formula  symmetry  method  result
nickel cobalt germanide (Ni2CoGe)  I4/mmm  r2SCAN  cell volume V (Z = 2) 90.24 Å³
chromium tantalum niobium carbide (CrTa4NbC6)  P2/m  r2SCAN  volume of the unit cell 130.8 Å³; number of formula units Z 1; volume per atom 10.90 Å³
barium manganese osmium oxide (Ba4MnOs2O12)  R3m  PBE+U  unit cell volume (hexagonal axes, Z = 3) 847.0 Å³; volume per atom 14.86 Å³
CuAu-ordered CuGaS2  -  OFR2  conventional cell volume (Z = 1) 73.18 Å³; volume per atom 18.30 Å³
Nb2PdS4Se2  C2/m  rVV10  volume of the conventional unit cell 376.0 Å³; number of formula units Z 2; volume per atom 20.89 Å³
hexagonal Gd2O3  P-3m1  SevenNet-0 (machine-learned potential)  cell volume V 72.32 Å³; number of formula units Z 1
S3SeV4  P-6m2  r2SCAN  unit cell volume 131.3 Å³; number of formula units Z 1; volume per atom 16.41 Å³
Ta3VRh4 intermetallic  I4/mmm  MS1  unit-cell volume 239.4 Å³; number of atoms in the cell 16